compound  space group  functional  result
ZnBeTe₂  Pmn2₁  r2SCAN+rVV10 and r2SCAN  C44 27.0 GPa; C55 25.3 GPa; C66 32.3 GPa
Ca₂Rh₃IrSi₄  P-4m2  r2SCAN meta-GGA  C11 208 GPa; C12 124 GPa; C13 117 GPa; C33 184 GPa; C44 48.4 GPa; C66 70.9 GPa
Cu4InSn  F-43m  r2SCAN meta-GGA  C11 149 GPa; C12 94.7 GPa; C44 54.6 GPa
Ni₂Fe₃W(PO₄)₆  R3  r2SCAN+U  C15 1.9 GPa